Task: estimate the optB88-vdW result for FeB-type HfSi.
Answer: conventional cell volume (8 atoms) 137.5 Å³ and volume per atom 17.19 Å³

Q: What does r2SCAN give for O5 Tc1 Tl3 (R-3, No. 148)?
A: The cell volume (hexagonal axes, 54 atoms) is 1171 Å³ and the volume per atom is 21.69 Å³.

Task: estimate the HSE06 result for Al2 Cd1 O4 (P2<sub>1</sub>/m, No. 11).
Answer: unit cell volume 142.9 Å³ and number of atoms in the cell 14

Q: What does r2SCAN give for Ag3 Li1 O2 (R-3m, No. 166)?
A: The unit-cell volume (hexagonal axes, 18 atoms) is 291.4 Å³.

Q: What does PET-OMat-S (machine-learned potential) give for Co1 Cu2 In3 (C2/m, No. 12)?
A: The conventional cell volume (Z = 2) is 196.9 Å³.

Task: estimate the r2SCAN result for Mn3 Si1 Ti2 (P6<sub>3</sub>/mmc, No. 194).
Answer: unit cell volume 162.0 Å³ and number of formula units Z 2

Q: What does PET-OMat-S (machine-learned potential) give for Lu1 O1 P1 Zn1 (R-3m, No. 166)?
A: The unit cell volume (hexagonal axes) is 382.1 Å³ and the number of atoms in the cell is 24.

Task: estimate the r2SCAN result for Al1 Rh1 Ru1 (Cmcm, No. 63).
Answer: unit cell volume (Z = 4) 166.1 Å³